Computed values

Calculations on a Si_B center in BO₂SeY (Cmc2₁) with r2SCAN with HSE06 band edges yield a ZPL (e⁻ capture at q = 0) of 1.65 eV and a lattice reorganization energy λ (e⁻ capture, initial q = 0) of 1.21 eV.
With r2SCAN+rVV10 with HSE06 band edges, we obtain for a v_Rb center in As₄Mg₅Rb₂ (Cmcm) (in the growth regime where the defect forms most readily) (remark: further charges may be stable) an E_form at the VBM (q = 0) of 1.40 eV and an E_form at the VBM (q = -1) of 1.67 eV.